Formula  Space group  Theory  Result
Sr2RhIrZn6  R-3m  r2SCAN  nearest-neighbour bond length d(Rh–Zn) 2.40 Å; nearest-neighbour bond length d(Ir–Zn) 2.44 Å; nearest-neighbour bond length d(Sr–Zn) 3.37 Å
Y2CuPdO6  P2_1/c  r2SCAN  nearest-neighbour bond length d(Cu–O) 1.92 Å; nearest-neighbour bond length d(Pd–O) 2.01 Å; nearest-neighbour bond length d(Y–O) 2.26 Å
ScIrSi3  I4mm  r2SCAN  nearest-neighbour bond length d(Ir–Si) 2.28 Å; nearest-neighbour bond length d(Sc–Si) 2.96 Å
Nb3AlB8  P6/mmm  r2SCAN  first-neighbor distance r(B–B) 1.76 Å; nearest-neighbour bond length d(Al–B) 2.39 Å; nearest-neighbour bond length d(Nb–B) 2.41 Å